Calculated properties

DFT-HSE06 run on Ba2CuSe3 (space group Immm) finished: lowest optical-branch frequency at the BZ center (negative for an imaginary mode) = 50.73 cm-1